Simulation summary

Formula	Functional	Remark	Result
Fm-3m Ir(110) on R-3m NaLuS2(10-14)	r²SCAN+rVV10	this method failed a lab check: work of separation	W_sep 2.49 J/m2
Pnma Cr3C2 (001) deposited on Pmc21 AlInN2 (100) [wurtzite (11-20)]	r²SCAN+rVV10	this method failed a lab check: work of separation	W_sep 3.01 J/m2
P42/n Nb3Si (100) deposited on P-3m1 Sb2Te (0001)	r²SCAN+rVV10	-	W_sep 2.11 J/m2; shortest interatomic distance across the interface 2.62 Å; interfacial contact potential -0.712 eV
P-4m2 InGaSb2 (112) [zincblende (110)] deposited on P42/mnm ZnF2 (100)	r²SCAN+rVV10	-	W_sep 0.591 J/m2; shortest interatomic distance across the interface 2.00 Å; interface dipole Δ -0.829 eV
Fd-3m MgSc2S4 (110) deposited on Pnma Ca2Ge (011)	r²SCAN+rVV10	-	W_sep 1.14 J/m2; shortest interatomic distance across the interface 2.57 Å; interface dipole Δ 1.62 eV
Fm-3m VN(100) on Fm-3m MgO(100), fit 2	r²SCAN+rVV10	this method failed a lab check: work of separation	W_sep 0.632 J/m2
Cu(111) on YTaO4(010) (M′-fergusonite structure)	r²SCAN+rVV10	this method failed a lab check: a work of adhesion's change between two substrates	W_sep 0.68 J/m2; work of adhesion (lesser of the work of separation and twice the metal surface energy) 0.68 J/m2; equilibrium wetting angle θ_eq 129 deg
Pmc21 AlInN2(010) [wurtzite (10-10)] on C2/c BiVO4(010)	r²SCAN+rVV10	-	W_sep 1.44 J/m2; shortest interatomic distance across the interface 2.16 Å; interface dipole Δ -1.06 eV
Fm-3m MgS(100) on I41/a BaWO4(001)	r²SCAN+rVV10	-	W_sep 0.60 J/m2; shortest interatomic distance across the interface 2.06 Å; interface dipole Δ 0.84 eV
Fd-3m ZnAl2O4 (110) deposited on F-43m GaN (110)	r²SCAN+rVV10	-	W_sep 1.84 J/m2; shortest interatomic distance across the interface 1.85 Å; interface dipole Δ -0.36 eV
Os (0001) in contact with polar orthorhombic hafnia-type ZrO2 (110)	r²SCAN+rVV10	this method failed a lab check: a work of adhesion's change between two substrates	W_sep 1.95 J/m2; work of adhesion (lesser of the work of separation and twice the metal surface energy) 1.95 J/m2; equilibrium wetting angle θ_eq 118 deg
Cmcm Gd3NbO7 (010) deposited on Fm-3m MnS (100)	r²SCAN+rVV10	-	W_sep 0.86 J/m2; shortest interatomic distance across the interface 1.89 Å; interface dipole Δ 0.46 eV
Cmcm NiB(111) on I41/a SrAu2O4(100)	r²SCAN+rVV10	this method failed a lab check: work of separation	W_sep 4.14 J/m2
Fm-3m Pt(111) on P6/mmm NbB2(10-11)	r²SCAN+rVV10	-	W_sep 3.78 J/m2; shortest interatomic distance across the interface 2.08 Å; interfacial contact potential 1.45 eV
Fe(110) on Nb2O5(111) (B-type pentoxide structure)	r²SCAN+rVV10	this method failed a lab check: a work of adhesion's change between two substrates	W_sep 1.77 J/m2; work of adhesion (lesser of the work of separation and twice the metal surface energy) 1.77 J/m2; equilibrium wetting angle θ_eq 112 deg
Pna21 BeSiN2(010) on Fm-3m KI(110)	r²SCAN+rVV10	-	W_sep 0.432 J/m2; shortest interatomic distance across the interface 2.68 Å; interface dipole Δ 1.09 eV
Pm-3m HoTl (100) deposited on Fm-3m NaCl (100)	r²SCAN+rVV10	this method failed a lab check: work of separation	W_sep 0.468 J/m2
Cmcm MgTi2O5 (001) deposited on R-3m LiCoO2 (0001)	r²SCAN+rVV10	-	W_sep 1.48 J/m2; shortest interatomic distance across the interface 1.87 Å; interface dipole Δ 0.74 eV
Fm-3m ScSe (100) deposited on Fm-3m K2Se (111)	r²SCAN+rVV10	this method failed a lab check: work of separation	W_sep 0.236 J/m2
TiN(001) on YF3(010) (β-YF3 structure)	r²SCAN+rVV10	this method failed a lab check: a work of adhesion's change between two substrates	W_sep 0.46 J/m2; work of adhesion (lesser of the work of separation and twice the metal surface energy) 0.46 J/m2; equilibrium wetting angle θ_eq 138 deg
Cmcm ScSi (010) deposited on P4mm BaTiO3 (110)	r²SCAN+rVV10	this method failed a lab check: work of separation	W_sep 1.57 J/m2
C2/m As2Te3 (100) deposited on I4/mmm Ba2ZrO4 (001)	r²SCAN+rVV10	-	W_sep 0.305 J/m2; shortest interatomic distance across the interface 2.07 Å; interface dipole Δ 1.69 eV
Fm-3m LaBi(100) on R32 Ni3S2(10-11)	r²SCAN+rVV10	-	W_sep 1.12 J/m2; shortest interatomic distance across the interface 2.71 Å; interfacial contact potential -0.957 eV
P42/mnm TaO2 (110) deposited on R-3m KPrS2 (0001)	r²SCAN+rVV10	this method failed a lab check: work of separation	W_sep 0.32 J/m2
F-43m GaAs (110) deposited on Cc Ga2Se3 (010)	r²SCAN+rVV10	-	W_sep 1.25 J/m2; shortest interatomic distance across the interface 2.40 Å; interface dipole Δ 0.389 eV
I4/mcm Ni2B (211) deposited on Pbcn W2C (111)	r²SCAN+rVV10	-	W_sep 4.69 J/m2; shortest interatomic distance across the interface 1.97 Å; interfacial contact potential 0.89 eV
I-42d MgGeP2 (110) deposited on I-42d ZnSiAs2 (110)	r²SCAN+rVV10	-	W_sep 1.88 J/m2; shortest interatomic distance across the interface 2.24 Å; interface dipole Δ -0.30 eV
I-42d AgGaS2 (101) deposited on F-43m NbFeSb (100)	r²SCAN+rVV10	-	W_sep 1.91 J/m2; shortest interatomic distance across the interface 2.26 Å; interface dipole Δ 1.49 eV
P42/mnm IrO2 (100) deposited on Pm-3m ScF3 (110)	r²SCAN+rVV10	this method failed a lab check: work of separation	W_sep 2.15 J/m2
P63/mmc WS2 (0001) deposited on R-3 ZnPdF6 (01-12)	r²SCAN+rVV10	-	W_sep 0.31 J/m2; shortest interatomic distance across the interface 2.76 Å; interface dipole Δ -2.21 eV
Fm-3m Al (100) deposited on I4/m Nb4N5 (100), lattice match 2	r²SCAN+rVV10	-	W_sep 1.94 J/m2; shortest interatomic distance across the interface 1.85 Å; interfacial contact potential -0.121 eV
Pm-3m ThRh3 (100) deposited on Fm-3m Cu (100)	r²SCAN+rVV10	-	W_sep 4.01 J/m2; shortest interatomic distance across the interface 2.51 Å; interfacial contact potential 0.172 eV